First-principles data

[r2SCAN+rVV10] tetragonal beryllium zinc tin arsenide (BeZnSn₂As₄) in I4̄: magnetic moment = 0.00 μB per formula unit